trigonal Au3PdNaC6N6 (P312), pressure: 16 GPa by GGA-PBEsol => average volume per atom 12.4 A^3/atom
rhombohedral SnMgPb2Te4 (R3m), (11-20)-plane biaxial strain: +2% by HSE => lattice parameter a 4.530 Å, lattice constant c 44.86 Å, ρ 6.800 g cm⁻³, average nearest-neighbor distance 3.061 Å, minimum first-shell coordination distance d_min of Te 2.920 Å, maximum distance from Te to its first-shell neighbors 3.497 Å
orthorhombic ZnTiHfN (Cmcm) by r²SCAN => lowest intraband plasma frequency over all polarization directions 2.81 eV, maximum directional plasma frequency ωp,max 4.45 eV, ωp (E ∥ a) 4.45 eV, plasma frequency along the b axis 2.84 eV, plasma frequency for light polarized along c 2.81 eV, vF (rms) 3.71 10⁵ m/s
PaPdP2 (I4/mmm) by r²SCAN => theoretical band gap with SOC 0.00 eV